Formula	Symmetry	System	Functional	Remark	E_form at the VBM (q = -2) [eV]
Bi2GeO5	Cmc21	interstitial O, in the growth that favours it most	r2SCAN with HSE06 band edges	further charges may be stable	5.11